K₂AgCoF₆ (space group #225) was studied in PET-OMat-S (machine-learned potential), where its cell volume V equals 615.0 Å³ and its number of atoms in the cell equals 40.
Within HISS, Ge3STe2 (space group Cm) is found to have a unit cell volume (12 atoms) of 310.2 Å³.
Within PET-OMat-S (machine-learned potential), 3R-CuAlO₂ is found to have a conventional cell volume (hexagonal axes, Z = 3) of 122.4 Å³.
Within PBEsol, Mo₄Cu₃Pt (space group #35) is found to have a unit cell volume of 220.6 Å³, a number of formula units Z of 2 and a volume per atom of 13.79 Å³.
Within r2SCAN, Mg₂ZnCdO₄ (space group #12) is found to have a unit cell volume of 166.5 Å³, a number of formula units Z of 2 and a volume per atom of 10.41 Å³.
LiAgAl2Te2Se2 (space group C2) was studied in r2SCAN+rVV10, where its unit-cell volume equals 421.2 Å³ and its number of atoms in the cell equals 16.
Eu (space group #229) was studied in revPBE, where its unit-cell volume equals 90.18 Å³, its number of atoms in the cell equals 2 and its volume per atom equals 45.09 Å³.
Within r2SCAN, YCoFeSi2 (space group I-4m2) is found to have a cell volume V of 145.7 Å³, a number of formula units Z of 2 and a volume per atom of 14.57 Å³.
Within PET-OMat-S (machine-learned potential), Cd₃BiNAs₂ (space group #187) is found to have a unit-cell volume (Z = 1) of 191.0 Å³.
Within PBEsol, TeSe₇ (space group #221) is found to have a volume of the unit cell (8 atoms) of 183.0 Å³.
Within PBEsol, Sc₃YN₂ (space group #194) is found to have a unit cell volume of 196.4 Å³, a number of formula units Z of 2 and a volume per atom of 16.37 Å³.
hcp Li was studied in PW91, where its volume of the conventional unit cell equals 40.77 Å³ and its number of atoms in the cell equals 2.
Within GFN1-xTB (tight binding), fcc Pd is found to have a unit cell volume (4 atoms) of 63.21 Å³ and a volume per atom of 15.80 Å³.
AlPSiS (space group #156) was studied in HSE06+D3(BJ), where its cell volume V equals 80.77 Å³ and its number of formula units Z equals 1.
Within r2SCAN, CoRh6Ni (space group I4/mmm) (remark: doubtful) is found to have a unit-cell volume (Z = 2) of 210.1 Å³.
Within mBEEF, MgCu₂SiS₄ (space group #121) is found to have a unit-cell volume of 299.0 Å³, a number of atoms in the cell of 16 and a volume per atom of 18.69 Å³.
ZnCdO₂ (space group #115) was studied in SevenNet-0 (machine-learned potential), where its volume of the unit cell equals 58.34 Å³, its number of formula units Z equals 1 and its volume per atom equals 14.58 Å³.
Ta₂MnB₂ (space group #127) was studied in r2SCAN, where its unit cell volume equals 112.0 Å³ and its number of atoms in the cell equals 10.
Within r2SCAN+SOC, Mo₃CAs (space group #63) is found to have a conventional cell volume (20 atoms) of 272.8 Å³.
Within HSEsol, Be₈Si₈Sb₁₅N (space group #5) is found to have a volume of the unit cell (Z = 2) of 1438 Å³.
chalcopyrite CuInSe₂ was studied in r2SCAN, where its volume of the conventional unit cell (Z = 4) equals 393.0 Å³ and its volume per atom equals 24.56 Å³.
Within PBE, Pb₂TiRuO₆ (space group #25) is found to have a unit cell volume (10 atoms) of 126.6 Å³ and a volume per atom of 12.66 Å³.
NbRh₂Zn (space group #225) was studied in r2SCAN, where its unit cell volume equals 234.2 Å³ and its number of atoms in the cell equals 16.
Within r2SCAN, KFeS₂ (space group #119) is found to have a unit-cell volume of 179.9 Å³ and a number of atoms in the cell of 8.